Ag2MnSnS4 in I-42m; DFT (r2SCAN); principal component of the electric field gradient at the silver site -4.64 ×10²¹ V/m²; (V<sub>xx</sub> − V<sub>yy</sub>)/V<sub>zz</sub> at the Ag site 0.00; principal component of the electric field gradient at the manganese site 2.31 ×10²¹ V/m²; (V<sub>xx</sub> − V<sub>yy</sub>)/V<sub>zz</sub> at the Mn site 0.01; magnitude of the Mn quadrupole coupling constant 18.4 MHz; maximum manganese nuclear quadrupole resonance (NQR) frequency 5.52 MHz
Zr4Nb3Pb in Im-3m; DFT (r2SCAN); largest site-resolved magnetic moment 0.50 μB; magnetization 0.22 T; Fermi-level spin polarization magnitude 15 %; ferromagnetic stabilization energy relative to the lowest competing magnetic order 29 meV per magnetic atom
monoclinic Pt<sub>3</sub>AgNi<sub>4</sub> in P2/m, #10; EAM (force field); atomic volume 12.8 Å3/atom
SnS on SnS2; r2SCAN+rVV10 with HSE06 band edges (remark: unreliable, as it has next to no gap; this method failed a lab check: barrier for holes); valence band offset (SnS<sub>2</sub> relative to SnS) -2.017 eV
CuAu-I ordered InGaAs2 in P-4m2, Sn on In's site next to Zn on Ga's site, an ordered alloy; hybrid DFT (HSE06); complex binding energy (Sn<sub>In</sub><sup>+</sup> + Zn<sub>Ga</sub><sup>-</sup> ⇌ (Sn<sub>In</sub>–Zn<sub>Ga</sub>)<sup>0</sup>, isolated defects minus complex) 0.28 eV
orthorhombic K<sub>2</sub>HoWO<sub>4</sub>(PO<sub>4</sub>) in Ibca, #73; r2SCAN shifted to the HSE06 gap (remark: 4f levels left out); direct absorption onset at α = 1 μm⁻¹ 6.48 eV; calculated onset energy in excess of the band gap E<sub>g</sub> 0.28 eV; direct absorption onset at α = 10 μm⁻¹ 6.88 eV; optical absorption coefficient for vertical transitions at a wavelength of 589 nm 0.00 per μm; ideal solar cell efficiency for a 0.5 μm thick absorber with direct absorption only 0.0 %
Be2GeSiAs4 in I-4, electrons; r2SCAN + spin-orbit coupling (remark: The undoped crystal's own electrons and holes change the coefficient by 10 μV/K or more up to 10¹⁸ per cm³ at 900 K, and the second set's often at heavier doping and lower temperature too. Those values hang on the gap, and on giving electrons and holes the same relaxation time. r2SCAN usually makes a gap too narrow. HSE06 gives these bands a gap of 1.15 eV); thermopower at 900 K for a doping level of 1e+18 cm⁻³ -393 μV K⁻¹; thermopower at 900 K for a doping level of 1e+19 cm⁻³ -320 μV K⁻¹; thermopower at 900 K for a doping level of 1e+20 cm⁻³ -160 μV K⁻¹
TiAl<sub>3</sub>(001) covered by HoS(100); r2SCAN+rVV10; interface separation energy 2.59 J/m²; shortest interfacial contact distance 2.45 angstrom; contact potential V<sub>c</sub> -1.87 eV
trigonal CdFe<sub>2</sub>I<sub>6</sub>Cl<sub>2</sub> in P-3, #147; r2SCAN+U+rVV10 shifted to the HSE06 gap; RI at 589 nm (polarization ⊥ c) 2.63; refractive index along the c axis at 589 nm 2.33
orthorhombic BiZnInS<sub>4</sub> in Imma, #74, electrons as charge carriers; r2SCAN + spin-orbit coupling (remark: The undoped crystal's own electrons and holes change the coefficient by 10 μV/K or more up to 10¹⁸ per cm³ at 900 K, and the second set's often at heavier doping and lower temperature too. Those values hang on the gap, and on giving electrons and holes the same relaxation time. r2SCAN usually makes a gap too narrow. HSE06 gives these bands a gap of 1.20 eV); thermopower at 600 K for a doping level of 1e+18 cm⁻³ -407 μV K⁻¹; thermopower at 600 K for a doping level of 1e+19 cm⁻³ -217 μV K⁻¹; thermopower at 600 K for a doping level of 1e+20 cm⁻³ -86 μV K⁻¹
monoclinic silicon(IV) oxide (SiO<sub>2</sub>) in C2, #5; DFT (r2SCAN); calculated density 2.44 g/cm3; crystal binding energy relative to isolated atoms 6.44 eV per atom; vs experiment: SiO2 (amorphous, fused quartz fiber): density = 2.2 g/cm³; SiO2 (quartz, P3121): cohesive energy = 434 kcal/mol
hexagonal NaICl<sub>2</sub> in P6<sub>3</sub>/mmc, #194; DFT (PBEsol); hole effective mass m<sub>h</sub>* harmonically averaged over directions 1.238 m0; elastic stiffness coefficient c<sub>11</sub> 16.26 GPa; elastic stiffness coefficient c<sub>12</sub> 7.84 GPa; elastic stiffness coefficient c<sub>13</sub> 13.90 GPa; elastic stiffness coefficient c<sub>33</sub> 56.52 GPa
tetragonal trimanganese dinitride (Mn<sub>3</sub>N<sub>2</sub>) in I4/mmm, #139, -1.5% [001] uniaxial strain; PET-OMat-S (machine-learned potential) (remark: not the ground state); atomic volume 9.6 Å3/atom
trigonal PtPdNi<sub>2</sub>Si<sub>2</sub> in P3m1, #156; DFT (PBEsol); lowest Γ-point phonon frequency excluding acoustic modes (imaginary reported as negative) 102.5 1/cm; ab-plane electron-phonon resistivity at 300 K 13.10 μΩ·cm; phonon-limited resistivity along the c axis at 300 K 16.18 μΩ·cm; electron-phonon coupling constant λ 0.320; electronic mean free path at T = 300 K 8.719 nm
CsCl-type MgPd in Pm-3m; DFT (r2SCAN); unscreened Drude ħω_p 7.85 eV; negative of the ratio of the real to the imaginary part of the permittivity at 633 nm 1.2; opaque-surface solar absorptance α<sub>sol</sub> 24 %; visible transmittance T<sub>vis</sub> at a film thickness of 10 nm 43 %; average interband ε₂ between 800 and 2500 nm 6.4
orthorhombic Pr<sub>6</sub>N<sub>3</sub>S<sub>4</sub>Br(102) surface in Pnma, #62, S termination above 2 Pr, from the bulk band edges; hybrid DFT (HSE06) (remark: 4f levels left out); valence band maximum below the vacuum level 4.93 eV
orthorhombic manganese(II) orthogermanate (Mn<sub>2</sub>GeO<sub>4</sub>) in Pnma, #62; r2SCAN+U; calculated min. direct gap 1.88 eV
orthorhombic YAuO<sub>3</sub> in Pbcm, #57; r2SCAN shifted to the HSE06 gap; a-axis refractive index at 589 nm 2.15; refractive index along the b axis at 589 nm 2.31; refractive index along the c axis at 589 nm 2.50
tetragonal Nb<sub>3</sub>ZnIn<sub>2</sub> in P4/mmm, #123, at a pressure of 6 GPa; DFT (r2SCAN); a-axis length 2.892 angstrom; c-axis lattice parameter 12.58 angstrom; calculated density 9.055 g/cm3; mean nearest-neighbour distance 2.823 angstrom; distance from zinc to the closest atom in its first coordination shell 2.754 angstrom; distance from zinc to the furthest atom in its first coordination sphere 2.892 angstrom
olivine-type Mg<sub>2</sub>GeSe<sub>4</sub>; DFT (r2SCAN); a-axis lattice thermal conductivity at 300 K (r2SCAN, phonon BTE) 1.90 W/m·K; phonon thermal conductivity along b at 300 K from r²SCAN Boltzmann transport calculations 2.62 W/m·K; c-axis lattice thermal conductivity at 300 K from the Boltzmann transport equation with r2SCAN 3.74 W/m·K; phonon mean-free-path at a normalised accumulated thermal conductivity of 0.5 at 300 K (Peierls–Boltzmann equation, r²SCAN) 37.9 nm; mean κ<sub>lat</sub> at 300 K with no phonon–isotope scattering (r2SCAN phonon BTE) 2.80 W/m·K; four-phonon scattering fraction for heat-carrying modes at 300 K from the Boltzmann transport equation with r2SCAN 6.0 %
Ba3Ga2O6 in I4/mmm; DFT (r2SCAN); electron Fröhlich coupling constant 1.86; electron polaron binding energy E<sub>p</sub> 108 meV; electron polaron mass 0.58 m0; mean LO phonon frequency ω<sub>LO</sub> 57 meV
monoclinic Ba<sub>2</sub>AcRhO<sub>6</sub> in C2/m, #12; DFT (r2SCAN); Fermi-level DOS projected onto Ba 5d orbitals (per eV per Ba atom) 0.057; Fermi-level DOS projected onto Rh 4d orbitals (per eV per Rh atom) 1.62; Fermi-level DOS projected onto Ac 6d orbitals (per eV per Ac atom) 0.088; Fermi-level DOS projected onto Ac 5f orbitals (per eV per Ac atom) 0.045; Fermi-level DOS projected onto O 2p orbitals (per eV per O atom) 0.20
Mn2PdCuSb2 in R3m; r2SCAN + spin-orbit coupling; orbital magnetic moment of palladium with spins along c 0.009 μB; orbital magnetic moment of copper with spins along c 0.007 μB; orbital moment μ<sub>L</sub> of Pd for spins parallel to the a axis 0.012 μB; orbital moment μ<sub>L</sub> of Cu for spins parallel to the a axis 0.006 μB
Na3Pb2USe6 in C2/m, monoclinic; r2SCAN+rVV10; atomic volume 26.7 Å3/atom
hexagonal BaCuP in P6<sub>3</sub>/mmc, #194, electrons as charge carriers; HSE06 + spin-orbit coupling; thermopower at 300 K for a doping level of 1e+18 cm⁻³ 1 μV K⁻¹; thermopower at 300 K for a doping level of 1e+19 cm⁻³ -59 μV K⁻¹; thermopower at 300 K for a doping level of 1e+20 cm⁻³ -97 μV K⁻¹; thermopower at 300 K for a doping level of 1e+21 cm⁻³ -28 μV K⁻¹
Sc2SnTe4 in C2/m, holes; HSE06 + spin-orbit coupling; thermopower at 300 K for a doping level of 1e+18 cm⁻³ 374 μV K⁻¹; thermopower at 300 K for a doping level of 1e+19 cm⁻³ 193 μV K⁻¹; thermopower at 300 K for a doping level of 1e+20 cm⁻³ 65 μV K⁻¹
cubic Rb<sub>4</sub>CaU<sub>3</sub>S<sub>12</sub> in Im-3m, #229; hybrid DFT (HSE06); calculated band gap with SOC 0.82 eV
a-Sb<sub>24</sub>Te<sub>16</sub>Se<sub>39</sub>S<sub>21</sub>; r2SCAN+rVV10; mass density (ρ) 4.847 g/cm3; average bond length d<sub>avg</sub> 2.574 angstrom
orthorhombic Ru<sub>4</sub>ZnP<sub>2</sub> in Pnma, #62; DFT (r2SCAN); enthalpy of formation -0.46 eV per atom
trigonal La<sub>2</sub>GeI<sub>2</sub> in P-3m1, #164, electrons as charge carriers; r2SCAN + spin-orbit coupling (remark: The undoped crystal's own electrons and holes change the coefficient by 10 μV/K or more up to 10¹⁹ per cm³ at 600 K and up to 10²⁰ at 900 K, and the second set's often at heavier doping and lower temperature too. Those values hang on the gap, and on giving electrons and holes the same relaxation time. r2SCAN usually makes a gap too narrow. HSE06 gives these bands a gap of 0.55 eV); thermopower at 600 K for a doping level of 1e+18 cm⁻³ -352 μV K⁻¹; thermopower at 600 K for a doping level of 1e+19 cm⁻³ -404 μV K⁻¹; thermopower at 600 K for a doping level of 1e+20 cm⁻³ -228 μV K⁻¹; thermopower at 600 K for a doping level of 1e+21 cm⁻³ -70 μV K⁻¹
monoclinic RbKAs<sub>2</sub>S<sub>4</sub> in C2, #5; r2SCAN+rVV10; energy separation between the two highest valence bands 0.22 eV
Mn3Ta2O8 in I41/a; optB88-vdW (remark: in its own antiferromagnetic order); net magnetization 0.00 Bohr magnetons per atom